Computed values

Pb$_3$SeTe$_2$ (space group No. 12) | DFT (r2SCAN) | conventional cell volume 792.2 Å³ | number of formula units Z 4
TaTiC (space group No. 11) | optB88-vdW | volume of the unit cell 81.20 Å³ | number of formula units Z 2 | volume per atom 13.53 Å³
MoTi$_2$HfO$_8$ (space group No. 44) | MACE-MPA-0 (machine-learned potential) | volume of the unit cell (24 atoms) 279.4 Å³
titanium orthosilicate (TiSiO$_4$) (space group No. 65) | revTPSS | unit cell volume 111.2 Å³ | number of atoms in the cell 12 | volume per atom 9.264 Å³
NiCoIrSi$_6$ (space group No. 107) | DFT-PBEsol | volume of the conventional unit cell 243.7 Å³ | number of atoms in the cell 18
ordered Si$_{0.5}$Sn$_{0.5}$ (space group No. 156) | MACE-MPA-0 (machine-learned potential) | volume of the unit cell 219.9 Å³ | number of atoms in the cell 8
PdPtFe (space group No. 44) | DFT-PBE | unit cell volume (6 atoms) 87.31 Å³
Nb$_2$Se$_5$ (space group No. 139) | DFT (r2SCAN) | volume of the unit cell (14 atoms) 555.6 Å³ | volume per atom 39.69 Å³